Compound & Symmetry & Method & Remark & Total magnetic moment [μB/formula unit] \\
\hline
PtCoFe & I4mm & WC & - & 4.64 \\
AlInSb$_2$ & Pna2$_1$ & r2SCAN+rVV10 & - & 0.00 \\
NbTaSe$_4$ & P-6m2 & r2SCAN+rVV10 & - & 1.67 \\
V$_2$PdF$_{12}$ & P2$_1$ & r2SCAN+U+rVV10 & - & 0.00 \\
InGd$_2$ & P6$_3$/mmc & DFT-LDA & - & 14.70 \\
Tl2PaCl6 & P21/c & r2SCAN+rVV10 & - & 0.00 \\
HfPb$_2$BaO$_6$ & R3 & HSE06 hybrid DFT & - & 0.00 \\
NbTmTb$_2$O$_7$ & Cm & DFT (PBE) & 4f moments left out & 0.00 \\